Simulation summary

With DFT-HSE06, we obtain for rhombohedral Mo15Sn2Se19 (molybdenum tin selenide) (R-3c, rhombohedral) a cell volume (hexagonal axes, Z = 6) of 4785 Å³.

Calculations on KCu2S2 (Pnma) with r2SCAN+rVV10 yield a unit cell volume (20 atoms) of 358.0 Å³ and a volume per atom of 17.90 Å³.

With r2SCAN+rVV10, we obtain for rhombohedral BiGeTe3 (R-3, rhombohedral) a volume of the conventional unit cell (hexagonal axes) of 1022 Å³ and a number of atoms in the cell of 30.

With r2SCANh, we obtain for orthorhombic TlBiO4 (thallium bismuth oxide) (Cmmm, orthorhombic) (remark: doubtful: the cells may differ in a second way, such as a distortion that only some of them made, so their differences needn't come from the stated change) a cell volume V of 168.8 Å³, a number of formula units Z of 2 and a volume per atom of 14.07 Å³.

Calculations on HfTiNbN3 (I4mm) with MACE-MPA-0 (machine-learned potential) yield a unit cell volume (Z = 2) of 130.6 Å³.

With optB86b-vdW, we obtain for tetragonal Ba4H4At3Br (I4mm, tetragonal) a unit cell volume of 688.6 Å³ and a number of formula units Z of 2.

With DFT (LDA), we obtain for cubic La-Ag compound LaAg (Pm-3m, cubic) a unit cell volume (Z = 1) of 50.92 Å³.

With DFT-PBEsol, we obtain for cubic Sr5Mg3Ge4 (strontium magnesium germanide) (P-43m, cubic) a cell volume V of 363.1 Å³ and a number of atoms in the cell of 12.

With DFT-PBEsol, we obtain for monoclinic Ga2Ag2SO3 (C2, monoclinic) a conventional cell volume of 238.1 Å³ and a number of formula units Z of 2.

Calculations on orthorhombic Ti4Bi2NaKO12 (Amm2, orthorhombic) with DFT-r2SCAN yield a volume of the unit cell of 508.3 Å³, a number of formula units Z of 2 and a volume per atom of 12.71 Å³.

Calculations on monoclinic Ca2La3YTe6 (calcium lanthanum yttrium telluride) (C2/m, monoclinic) with r2SCAN+rVV10 yield a volume of the unit cell of 770.4 Å³ and a number of formula units Z of 2.

Calculations on CuMgTeI (P-421m) with DFT-HSE06 yield a cell volume V of 500.2 Å³ and a number of formula units Z of 4.

Calculations on monoclinic CoPtNi2Si4 (cobalt platinum nickel silicide) (Pm, monoclinic) with DFT-PBEsol yield a volume of the conventional unit cell of 100.6 Å³, a number of formula units Z of 1 and a volume per atom of 12.57 Å³.

Calculations on orthorhombic Ti-Cu-Ag-Al compound TiCu2Ag2Al (Amm2, orthorhombic) with PET-MAD-S 1.6 (machine-learned potential) yield a volume of the conventional unit cell of 175.6 Å³, a number of formula units Z of 2 and a volume per atom of 14.63 Å³.

Calculations on PtIn2 (Fm-3m) with MS-PBEl yield a volume of the conventional unit cell of 261.3 Å³ and a number of atoms in the cell of 12.

Calculations on Co4Pd5 (I4/mmm) with EAM (force field) yield a cell volume V (18 atoms) of 240.3 Å³ and a volume per atom of 13.35 Å³.